Simulation summary

compound & space group & theory & cell volume V [Å³] & number of formula units Z \\
\hline
Al1 Mg2 Pd1 & #123 & OFR2 & 66.26 & 1 \\